Computed values

formula & space group & case & theory & result \\
\hline
AlBNAs & R3m & +2.4% biaxial strain in the (10-10) plane & LAK & ΔE vs. the undeformed cell 15.79 meV atom⁻¹; avg. in-plane stress (+ = tension) 8.366 GPa \\
cubic V3Si & - & on the lattice of V3Co & PW91 & electronic density of states near the Fermi level (within about 0.2 eV) 1.507 states/eV per atom \\